First-principles data

compound; symmetry; system; functional; remark; formation energy [eV]
Mg8In; #139; V_Mg^0 center (next to 1 In and 11 Mg), supercell size: 27 atoms, chemical potential limit: Mg-rich; HSE06; doubtful: it includes the strain energy of another functional's geometry; 0.89